Computed values

AlB$_{3}$N$_{3}$Sb (space group P3m1) / PBE+D3(BJ) / volume of the conventional unit cell: 76.74 Å³ / number of formula units Z: 1
Ni$_{2}$Gd$_{3}$ (space group C2/m) / PBE / volume of the conventional unit cell (Z = 4): 464.4 Å³
MnMgO$_{2}$ (space group P3m1) / PBEsol / volume of the conventional unit cell: 151.0 Å³ / number of atoms in the cell: 12 / volume per atom: 12.58 Å³
Rb7Mn2I11 (space group R3) / r2SCAN+U+rVV10 / volume of the conventional unit cell (hexagonal axes, 120 atoms): 5549 Å³